Simulation summary

r2SCAN+rVV10 gives Y$_{4}$AsTe$_{2}$Se (P2/m) a spectral width of the indefinite-permittivity range of 0.52 eV and an average interband ε₂ between 800 and 2500 nm of 16.
r2SCAN predicts that ZnPtZr$_{2}$ (P4/mmm) has a spectral width of the indefinite-permittivity range of 0.00 eV and an average interband ε₂ between 800 and 2500 nm of 35.
r2SCAN gives Rh2Cu (P-3m1) a spectral width of the indefinite-permittivity range of 0.00 eV and an average interband ε₂ between 800 and 2500 nm of 82.
r2SCAN gives Pd7Ge2Sb (I4/mmm) a spectral width of the indefinite-permittivity range of 0.00 eV and an average interband ε₂ between 800 and 2500 nm of 31.
r2SCAN gives Nb2VW8 (C2/m) a spectral width of the indefinite-permittivity range of 0.00 eV and an average interband ε₂ between 800 and 2500 nm of 36.
r2SCAN gives Al$_{2}$ZnCuIr$_{2}$Zr$_{3}$ (Amm2) a spectral width of the indefinite-permittivity range of 0.00 eV and an average interband ε₂ between 800 and 2500 nm of 35.
r2SCAN predicts that Zn$_{11}$YGe (C2/m) has a spectral width of the indefinite-permittivity range of 0.00 eV and an average interband ε₂ between 800 and 2500 nm of 56.
r2SCAN gives Y4ZrRh5 (P4/mmm) a spectral width of the indefinite-permittivity range of 0.00 eV and an average interband ε₂ between 800 and 2500 nm of 32.
r2SCAN predicts that Ru$_{3}$La$_{2}$Ge (R-3m) has a spectral width of the indefinite-permittivity range of 0.00 eV and an average interband ε₂ between 800 and 2500 nm of 55.
r2SCAN predicts that Zn$_{7}$Ag$_{2}$La$_{3}$ (R-3m) has a spectral width of the indefinite-permittivity range of 0.00 eV and an average interband ε₂ between 800 and 2500 nm of 61.
r2SCAN gives SnTiSe$_{2}$ (R-3m) a spectral width of the indefinite-permittivity range of 0.00 eV and an average interband ε₂ between 800 and 2500 nm of 25.
r2SCAN gives Zn$_{8}$Au$_{2}$Rh (C2/m) a spectral width of the indefinite-permittivity range of 0.00 eV and an average interband ε₂ between 800 and 2500 nm of 43.
r2SCAN predicts that Ga$_{5}$In$_{2}$Zn$_{4}$ (C2/m) has a spectral width of the indefinite-permittivity range of 0.00 eV and an average interband ε₂ between 800 and 2500 nm of 95.
r2SCAN predicts that Zn$_{2}$MgY (P6$_{3}$/mmc) has a spectral width of the indefinite-permittivity range of 0.00 eV and an average interband ε₂ between 800 and 2500 nm of 28.
r2SCAN predicts that PtPd$_{3}$Ca$_{3}$ (Cmcm) has a spectral width of the indefinite-permittivity range of 0.00 eV and an average interband ε₂ between 800 and 2500 nm of 25.
r2SCAN gives Ir$_{2}$Mg$_{5}$Sr (Immm) a spectral width of the indefinite-permittivity range of 0.00 eV and an average interband ε₂ between 800 and 2500 nm of 31.
r2SCAN gives Pr2BiO2 (I4/mmm) a spectral width of the indefinite-permittivity range of 1.75 eV and an average interband ε₂ between 800 and 2500 nm of 1.0.
r2SCAN+rVV10 predicts that NbNi2S3 (P21/m) has a spectral width of the indefinite-permittivity range of 0.00 eV and an average interband ε₂ between 800 and 2500 nm of 10.
r2SCAN predicts that NiTi$_{4}$Hf (P4/mmm) has a spectral width of the indefinite-permittivity range of 0.00 eV and an average interband ε₂ between 800 and 2500 nm of 51.
r2SCAN+rVV10 gives Bi$_{2}$SnIn$_{6}$ (C2/m) a spectral width of the indefinite-permittivity range of 0.00 eV and an average interband ε₂ between 800 and 2500 nm of 78.
r2SCAN predicts that AuNi$_{2}$La (Pmma) has a spectral width of the indefinite-permittivity range of 0.00 eV and an average interband ε₂ between 800 and 2500 nm of 40.
r2SCAN predicts that SrPd2Au (R-3m) has a spectral width of the indefinite-permittivity range of 0.00 eV and an average interband ε₂ between 800 and 2500 nm of 28.
r2SCAN gives Zn$_{3}$Pd$_{2}$Ca$_{4}$ (C2/m) a spectral width of the indefinite-permittivity range of 0.00 eV and an average interband ε₂ between 800 and 2500 nm of 39.
r2SCAN predicts that Zn$_{2}$Mg$_{5}$Ca (Immm) has a spectral width of the indefinite-permittivity range of 0.00 eV and an average interband ε₂ between 800 and 2500 nm of 41.